DFT results

Q: What does GGA-PBE give for CuMnZn2 (space group P4/mmm) (remark: other calculations of this phase find no net moment)?
A: The net moment is 2.71 μB/formula unit.